hybrid DFT (HSE06) run on MgBe2S3 [P3m1, #156] finished: magnetic moment per formula unit = 0.00 μB
DFT (r2SCAN) run on CaHg2Sb2 [I41/amd, #141] finished: magnetic moment per formula unit = 0.00 μB
DFT (r2SCAN) run on TiGeO4 [P21/c, #14] finished: magnetic moment per formula unit = 0.00 μB
DFT (r2SCAN) run on Ba2SrO3 [Immm, #71] finished: magnetic moment per formula unit = 0.00 μB
MS2 run on FeRu [P4/nmm, #129] (remark: another spin order may be lower) finished: magnetic moment per formula unit = 2.25 μB
r2SCAN+U run on Ca2NiSbO6 [P-1, #2] (remark: the magnetic order is undecided) finished: magnetic moment per formula unit = 1.0 μB
DFT (r2SCAN) run on Sr2Pt2In [C2/c, #15] finished: magnetic moment per formula unit = 0.00 μB
DFT-LDA run on LaFeO3 [Pm-3m] (remark: another spin order may be lower) finished: magnetic moment per formula unit = 2.55 μB
DFT (r2SCAN) run on NaPd4Zn8 [I4/mmm, #139] finished: magnetic moment per formula unit = 0.00 μB
r2SCAN+U run on CuNb2O6 [Pbcn, #60] finished: magnetic moment per formula unit = 0.00 μB
hybrid DFT (HSE06) run on MnSb2 [I4/mcm, #140] (remark: other calculations of this phase find no net moment) finished: magnetic moment per formula unit = 3.81 μB
DFT (r2SCAN) run on MgZnS2 [P-4m2, #115] finished: magnetic moment per formula unit = 0.00 μB